Task: estimate the rVV10 result for a sheet of Pt4S3Se3Te2 in Cm (1 layer).
Answer: cleavage energy 0.57 J/m²

Task: estimate the DFT-PBEsol result for SnGePb4 in #8 (pressurized to 2 GPa).
Answer: volume per atom 34.9 Å³ per atom

Task: estimate the MACE-MPA-0 (machine-learned potential) result for a SnZrS4(110) slab in #74 (film thickness 10.3 Å).
Answer: γ_surf 0.36 J/m²

Task: estimate the r2SCAN + SOC result for Pt3CaO6 in #65 (remark: The undoped crystal's own electrons and holes change the coefficient by 10 μV/K or more up to 10¹⁸ per cm³ at 300 K, up to 10²⁰ at 600 K and up to 10²⁰ at 900 K, and the second set's often at heavier doping and lower temperature too. Those values hang on the gap, and on giving electrons and holes the same relaxation time. r2SCAN usually makes a gap too narrow. HSE06 gives these bands a gap of 1.02 eV).
Answer: σa/τ (undoped, 300 K) 0.017 ×10¹⁸ per Ω m s, σa/τ (undoped, 600 K) 0.39 ×10¹⁸ per Ω m s, σa/τ (undoped, 900 K) 1.1 ×10¹⁸ per Ω m s, intrinsic electrical conductivity in the b direction divided by the relaxation time at 300 K 0.011 ×10¹⁸ per Ω m s, intrinsic electrical conductivity in the b direction divided by the relaxation time at 600 K 0.34 ×10¹⁸ per Ω m s and intrinsic electrical conductivity in the b direction divided by the relaxation time at 900 K 1.3 ×10¹⁸ per Ω m s